Simulation summary

At the a dielectric-dependent hybrid + spin-orbit coupling level, BaTiO3/BiScO3 on a (001) BaTiO3 substrate (remark: this method failed a lab check: barrier for electrons) shows a CBM of BiScO3 relative to BaTiO3 of 1.022 eV.
At the DFT (r2SCAN) level, Ni2RuIrAl4 (space group R-3m) shows a μ_0M_s of 0.085 T and a degree of spin polarisation at the Fermi energy of -6 %.